When O vacancy in kyawthuite (BiSbO4) in C2/c (site 8f at 0.1 0.09 0.96) is calculated with r²SCAN with HSE06 band edges (remark: further charges may be stable), the (0/2+) CTL above the VBM is 2.43 eV, the (0/2+) CTL below the CBM is 1.86 eV, the (-/0) CTL above the VBM is 3.79 eV, the (-/0) CTL below the CBM is 0.51 eV, the (2-/-) CTL above the VBM is 3.81 eV and the (2-/-) CTL below the CBM is 0.48 eV.

We ran DFT (r2SCAN) on ordered SrMg0.5Zn0.5 in #123 and found that its shear modulus is 14.8 GPa, its Young's modulus of elasticity is 36.5 GPa, its Poisson ratio (ν) is 0.23, its mass per unit volume is 3.33 g/cm³, its bulk modulus is 22.8 GPa and its universal elastic anisotropy index is 0.85.

We ran DFT (r2SCAN) on RhPt3Sn4 in #10 and found that its energy width ΔE of the hyperbolic window is 0.21 eV and its average interband contribution to Im(ε) in the 800–2500 nm range is 16.

When Li2EuGeS4 in I-42m is calculated with r²SCAN0, the computed Eg^dir is 3.34 eV.

When TlIn5Se8 in #12 is calculated with r²SCAN+rVV10, the enthalpy of formation is -0.67 eV atom⁻¹.

We ran r²SCAN + SOC on Cr2Pt9Ge in #123 and found that its Cr orbital moment for magnetization along the c axis is 0.121 Bohr magnetons and its m_orb(Cr) for M ∥ a is 0.133 Bohr magnetons.

When neutral interstitial barium (Ba_{i}) in BaNbAs in #129 (48-atom cell, from the pure elements) is calculated with PET-OMat-S (machine-learned potential), the energy of formation is 2.19 eV.

We ran DFT (r2SCAN) on Ba2Ta2O7 in #12 and found that its first-order pressure coefficient of the electronic gap is 13.7 meV/GPa, its computed dE_g/d ln V is -0.71 eV, its computed direct band gap deformation potential ∂Eg,dir/∂ln V is -0.76 eV and its bulk modulus is 52.3 GPa.

We ran DFT (r2SCAN) on Mn2Ir in #139 and found that its mass per unit volume is 11.84 g/cm³, its energy above the convex hull of competing phases is 19 meV atom⁻¹, its E_coh is 4.92 eV atom⁻¹ and its DOS(EF) is 0.33 per eV per atom.

We ran DFT (r2SCAN) on Zr2O in #58 and found that its real part of the dielectric function at 633 nm is 3.8 and its imaginary permittivity ε″ at 633 nm is 15.

When TiPdZn2 in #216 is calculated with DFT (PBEsol), the K0 is 146 GPa.

We ran HSE06 + SOC on Ca2Mg2CuP3 in #194 and found that its Sa (undoped, 600 K) is 30 μV/K and its Sa (undoped, 900 K) is 38 μV/K.